DFT results

Formula & Space group & Theory & Lattice parameter along the a axis [angstrom] & Lattice parameter c [angstrom] \\
\hline
YPdAs & P4/nmm, No. 129 & r²SCAN & 4.125 & 6.949 \\